r2SCAN+U predicts that tetragonal La4310 has a unit-cell volume (Z = 2) of 413.1 Å³.

r²SCAN predicts that lithium cadmium vanadate (I-4, #82) has a cell volume (Z = 2) of 190.4 Å³.

PET-OMAD-S+D3(BJ) (machine-learned potential) predicts that Al2IBr (C2/m, #12) has a volume of the conventional unit cell of 528.1 Å³ and a number of formula units Z of 4.

PBEsol predicts that Ag3AuHg2O8 (P-1, #2) has a unit cell volume of 179.3 Å³ and a number of atoms in the cell of 14.

HSE06 predicts that Cu2InS3 (Fdd2, #43) has a volume of the unit cell of 1927 Å³, a number of formula units Z of 16 and a volume per atom of 20.07 Å³.

r2SCAN+SOC predicts that Ba2MgAu (Amm2, #38) has a unit cell volume (8 atoms) of 305.4 Å³ and a volume per atom of 38.18 Å³.

PBEsol gives TiCuSb (P63/mmc) a unit cell volume (6 atoms) of 98.06 Å³.

r2SCAN+rVV10 predicts that SbCH3Cl2 (P21/m, #11) has a volume of the unit cell (14 atoms) of 243.9 Å³.

r²SCAN predicts that MoIr3 (P63/mmc, #194) has a unit cell volume (8 atoms) of 115.7 Å³.

PBEsol gives Ta3Nb4Mn (P4/mmm, #123) a unit cell volume (8 atoms) of 133.3 Å³.

MACE-MPA-0 (machine-learned potential) predicts that BaMgAu2Al2 (P-3m1, #164) has a volume of the unit cell (Z = 1) of 140.0 Å³ and a volume per atom of 23.33 Å³.

PET-OMat-S (machine-learned potential) gives Sr2IrRuFe2Pb4 (C222, #21) a cell volume (20 atoms) of 486.8 Å³ and a volume per atom of 24.34 Å³.

r²SCAN predicts that alpha-quartz BeF2 (P3121) has a conventional cell volume (Z = 3) of 97.47 Å³.

r²SCAN predicts that SrBeSiO(BO3)2 (R3, #146) has a conventional cell volume (hexagonal axes, Z = 3) of 457.6 Å³ and a volume per atom of 12.71 Å³.

PET-MAD-S 1.6+D3(BJ) (machine-learned potential) predicts that ordered Hg0.25Zn0.75S (P3m1, #156) has a conventional cell volume (8 atoms) of 165.9 Å³.

HSE06 gives Ag2CdSiTe4 (I-42m, #121) a volume of the conventional unit cell of 507.0 Å³ and a number of atoms in the cell of 16.